When tetragonal Sc6Ni2Pd5Al16 (I4/mmm) is calculated with DFT (r2SCAN), the density is 4.82 g/cm³, the energy above competing phases is 9 meV/atom, the cohesive energy is 4.57 eV/atom and the states at Fermi level is 0.50 per eV per atom.
When monoclinic Sr2CoO4 (P2_1/c) is calculated with r2SCAN+U, the magnetic moment is 0.0 μB/atom.